Calculated properties

Formula	Method	Remark	Hole barrier [eV]
amorphous CaZrO3/4H-SiC heterojunction	r²SCAN with hybrid band edges	a learned potential made the glass	2.539
amorphous Al2O3 with a crystalline Rh3Ti metal gate, with 4.5 O/nm² at the interface	r²SCAN with HSE06 band edges	a learned potential made the glass; doubtful	3.308